r2SCAN+U run on Sr15PbCo8Nb8O48 (F-43m) finished: G = 116 GPa, Young modulus = 288 GPa